monoclinic F6Hg3Se2U (space group No. 12) | r²SCAN+rVV10 shifted to the HSE06 gap | principal index of refraction at λ = 589 nm with vibration direction 12° from c 2.08 | refractive index at 589 nm in a direction 9° from the b axis 2.38 | refractive index at 589 nm in a direction 29° from the a axis 2.65
monoclinic Br2H6N2Pb (space group No. 12) | r²SCAN+rVV10 shifted to the HSE06 gap | principal index of refraction at λ = 589 nm with vibration direction 42° from c 1.76 | refractive index at 589 nm in a direction 35° from the a axis 1.95 | refractive index along the b axis at 589 nm 1.97
monoclinic BiSe6Tb2Tl3 (space group No. 12) | r²SCAN+rVV10 shifted to the HSE06 gap | refractive index along the b axis at 589 nm 3.58 | refractive index n for 589 nm light polarised nearly normal to the b–c plane 3.63 | principal index of refraction at λ = 589 nm with vibration direction 5° from c 3.76
rhombohedral C4Cd3O12Tl (space group No. 155) | r²SCAN shifted to the HSE06 gap | real part of the refractive index at 589 nm with the electric field perpendicular to c 1.94 | n (E ∥ c, λ = 589 nm) 1.74
monoclinic F4In (space group No. 12) | r²SCAN+rVV10 shifted to the HSE06 gap | principal index of refraction at λ = 589 nm with vibration direction 32° from c 1.39 | refractive index along the b axis at 589 nm 1.41 | refractive index at 589 nm in a direction 23° from the a axis 1.50
rhombohedral BiRbS2 (space group No. 160) | r²SCAN+rVV10 shifted to the HSE06 gap | real part of the refractive index at 589 nm with the electric field perpendicular to c 3.12 | n (E ∥ c, λ = 589 nm) 2.79
orthorhombic Al2As6Ca5 (space group No. 55) | r²SCAN shifted to the HSE06 gap | refractive index along the a axis at 589 nm 3.29 | refractive index along the b axis at 589 nm 3.65 | n (E ∥ c, λ = 589 nm) 3.37
trigonal AgS2Sc (space group No. 156) | r²SCAN shifted to the HSE06 gap | real part of the refractive index at 589 nm with the electric field perpendicular to c 2.77 | n (E ∥ c, λ = 589 nm) 2.89
BiSiSe3 (space group R-3) | r²SCAN shifted to the HSE06 gap+SOC | real part of the refractive index at 589 nm with the electric field perpendicular to c 4.31 | n (E ∥ c, λ = 589 nm) 3.90
orthorhombic FeGe2O7Sr2 (space group No. 18) | r²SCAN+U shifted to the HSE06 gap | refractive index along the a axis at 589 nm 1.78 | refractive index along the b axis at 589 nm 1.78 | n (E ∥ c, λ = 589 nm) 1.81
monoclinic Na2Y(CO3)2(OH) (space group No. 15) | r²SCAN+rVV10 shifted to the HSE06 gap | principal index of refraction at λ = 589 nm with vibration direction 28° from c 1.58 | refractive index along the b axis at 589 nm 1.62 | refractive index at 589 nm in a direction 34° from the a axis 1.65
triclinic C16H8S4Se4 (space group No. 2) | r²SCAN+rVV10 shifted to the HSE06 gap | principal index of refraction at λ = 589 nm with vibration direction 45° from c 1.93 | refractive index at 589 nm in a direction 38° from the b axis 2.12 | refractive index at 589 nm in a direction 44° from the a axis 2.20
monoclinic AgCuTe3Ti (space group No. 12) | r²SCAN+rVV10 shifted to the HSE06 gap | refractive index along the b axis at 589 nm 3.28 | principal index of refraction at λ = 589 nm with vibration direction 15° from c 3.73 | refractive index at 589 nm in a direction 19° from the a axis 3.95
monoclinic C4H4BrKN2O3 (space group No. 14) | r²SCAN+rVV10 shifted to the HSE06 gap | refractive index along the b axis at 589 nm 1.58 | principal index of refraction at λ = 589 nm with vibration direction 5° from c 1.74 | refractive index n for 589 nm light polarised nearly normal to the b–c plane 1.82
rhombohedral Se2TlTm (space group No. 166) | r²SCAN+rVV10 shifted to the HSE06 gap | real part of the refractive index at 589 nm with the electric field perpendicular to c 2.96 | n (E ∥ c, λ = 589 nm) 3.12
tetragonal O6PtSr2Ti (space group No. 87) | r²SCAN shifted to the HSE06 gap | real part of the refractive index at 589 nm with the electric field perpendicular to c 2.48 | n (E ∥ c, λ = 589 nm) 2.46